DFT results

* Cd₅STe₃Se in Pm: PBEsol mixing energy relative to Cd₅STe₄ and Cd₅SSe₄ in the Cm structure 6.921 meV/atom